Calculated properties

r2SCAN+rVV10 predicts that SnCuGe (F-43m, No. 216) has a cell volume V of 231.5 Å³ and a number of formula units Z of 4.
DFT-PBEsol predicts that Zr2IrNiGe4 (Pm) has a cell volume V (8 atoms) of 134.7 Å³.